Calculated properties

Zn2TeSe in #156, tellurium antisite on the zinc site, 1b site (1/3, 2/3, 0.47) by r2SCAN+rVV10 with HSE06 band edges → (+2/+1) level relative to the valence band maximum 0.16 eV, (+2/+1) level's depth below the conduction band minimum 1.34 eV, (+1/0) level relative to the valence band maximum 0.58 eV, (+1/0) level's depth below the conduction band minimum 0.92 eV, (0/-1) level relative to the valence band maximum 1.00 eV, (0/-1) level's depth below the conduction band minimum 0.50 eV
CaAgSb in Pnma, Te on Sb's site by DFT-HSE06 (remark: further charges may be stable) → (+1/0) level relative to the valence band maximum 0.40 eV, (+1/0) level's depth below the conduction band minimum 0.02 eV
YCo3O6 in #12, vanadium-on-cobalt substitution, 4h site at (0, 0.17, 0.5) by r2SCAN with HSE06 band edges → (-1/-3) level relative to the valence band maximum 3.99 eV, (-1/-3) level's depth below the conduction band minimum 0.18 eV
WMoS4 in #38, rhenium-on-tungsten substitution by r2SCAN+rVV10 with HSE06 band edges → (+1/0) level relative to the valence band maximum 1.15 eV, (+1/0) level's depth below the conduction band minimum 0.39 eV, (0/-1) level relative to the valence band maximum 1.51 eV, (0/-1) level's depth below the conduction band minimum 0.02 eV
wurtzite AlN in #186, zirconium-on-aluminum substitution next to an interstitial hydrogen atom by PBE0 → (+2/0) level relative to the valence band maximum 2.79 eV, (0/-1) level relative to the valence band maximum 5.50 eV
SrZn2Sb2 in P-3m1, La on Sr's site by DFT-HSE06 → (+1/0) level relative to the valence band maximum 0.38 eV, (+1/0) level's depth below the conduction band minimum 0.00 eV
wurtzite BN, silicon-on-nitrogen substitution by r2SCAN with HSE06 band edges (remark: further charges may be stable) → (0/-1) level relative to the valence band maximum 2.97 eV, (0/-1) level's depth below the conduction band minimum 3.56 eV
Ag2Al2Se3S in #5, nitrogen-on-selenium substitution, Wyckoff 4c, x = 0.25, y = 0.73, z = 0.72 by r2SCAN with HSE06 band edges (remark: further charges may be stable) → (0/-1) level relative to the valence band maximum 0.55 eV, (0/-1) level's depth below the conduction band minimum 1.95 eV
AgIn2AsS2 in #119, gadolinium-on-silver substitution by DFT-HSE06 (remark: further charges may be stable; 4f levels left out) → (+2/+1) level relative to the valence band maximum 0.76 eV, (+2/+1) level's depth below the conduction band minimum 0.04 eV, (+1/0) level relative to the valence band maximum 0.80 eV, (+1/0) level's depth below the conduction band minimum 0.00 eV
AgSnO(PO4) in C2/c, N on O's site, site 8f at 0.09 0.22 0.63 by r2SCAN with HSE06 band edges → (0/-1) level relative to the valence band maximum 1.82 eV, (0/-1) level's depth below the conduction band minimum 1.37 eV
SnGeO4 in #65, chlorine-on-oxygen substitution, Wyck. 4i, x/a = 0, y/b = 0.32, z/c = 0 by r2SCAN with HSE06 band edges (remark: further charges may be stable) → (+1/0) level relative to the valence band maximum 2.95 eV, (+1/0) level's depth below the conduction band minimum 0.02 eV
CdGa4As4Se in #160, magnesium-on-gallium substitution, 3a position with (x, y, z) = (0, 0, 0.2) by r2SCAN with HSE06 band edges → (0/-1) level relative to the valence band maximum 0.04 eV, (0/-1) level's depth below the conduction band minimum 1.07 eV
α-Si3N4 in P31c, Sb on Si's site, site 6c at 0.08 0.51 0 by r2SCAN with HSE06 band edges → (+1/-1) level relative to the valence band maximum 3.13 eV, (+1/-1) level's depth below the conduction band minimum 3.01 eV, (-1/-2) level relative to the valence band maximum 5.46 eV, (-1/-2) level's depth below the conduction band minimum 0.67 eV, (-2/-3) level relative to the valence band maximum 6.00 eV, (-2/-3) level's depth below the conduction band minimum 0.14 eV
HfSnS3 in #62, sulfur monovacancy, Wyckoff 4c, x = 0.27, y = 0.25, z = 0.22 by DD-RSH-CAM (remark: further charges may be stable) → (+2/+1) level relative to the valence band maximum 0.89 eV, (+2/+1) level's depth below the conduction band minimum 0.93 eV, (+1/0) level relative to the valence band maximum 1.13 eV, (+1/0) level's depth below the conduction band minimum 0.69 eV
CdAlSbTe in R3m, Te vacancy by r2SCAN+rVV10 with HSE06 band edges (remark: further charges may be stable) → (+2/0) level relative to the valence band maximum 0.23 eV, (+2/0) level's depth below the conduction band minimum 1.55 eV, (0/-2) level relative to the valence band maximum 1.31 eV, (0/-2) level's depth below the conduction band minimum 0.47 eV
cubic InAs in #216, interstitial copper atom by DD-RSH-CAM → (+1/0) level relative to the valence band maximum 0.47 eV, (+1/0) level's depth below the conduction band minimum 0.00 eV
Cu2BeSiSe4 in #121, magnesium-on-copper substitution by DFT-HSE06 → (+1/0) level relative to the valence band maximum 1.65 eV, (+1/0) level's depth below the conduction band minimum 0.05 eV, (0/-1) level relative to the valence band maximum 1.66 eV, (0/-1) level's depth below the conduction band minimum 0.04 eV
AgZnPS4 in Pna21, interstitial S by r2SCAN with HSE06 band edges → (0/-2) level relative to the valence band maximum 2.62 eV, (0/-2) level's depth below the conduction band minimum 0.78 eV
takedaite (Ca3(BO3)2), lithium-on-calcium substitution by r2SCAN with HSE06 band edges (remark: further charges may be stable) → (0/-1) level relative to the valence band maximum 1.56 eV, (0/-1) level's depth below the conduction band minimum 5.19 eV
Ba(PF6)F in #2, fluorine monovacancy, Wyck. 2i, x/a = 0.28, y/b = 0.59, z/c = 0.59 by DFT-HSE06 → (+1/-1) level relative to the valence band maximum 5.34 eV, (+1/-1) level's depth below the conduction band minimum 3.34 eV
La3ZnAlS7 in #173, interstitial hydrogen atom by r2SCAN with HSE06 band edges → (+1/-1) level relative to the valence band maximum 1.94 eV, (+1/-1) level's depth below the conduction band minimum 1.37 eV
Bi2Ti2O7 in #12, titanium monovacancy by DFT-HSE06 (remark: further charges may be stable) → (-1/-4) level relative to the valence band maximum 1.72 eV, (-1/-4) level's depth below the conduction band minimum 2.13 eV
ZnIn2SnP4 in #121, indium antisite on the zinc site by DFT-HSE06 → (+1/0) level relative to the valence band maximum 1.46 eV, (+1/0) level's depth below the conduction band minimum 0.00 eV
ZnSeO3 in #62, sulfur-on-oxygen substitution, Wyckoff position 8d at (0.19, 0.08, 0.37) by DD-RSH-CAM (remark: further charges may be stable) → (0/-4) level relative to the valence band maximum 4.80 eV, (0/-4) level's depth below the conduction band minimum 1.52 eV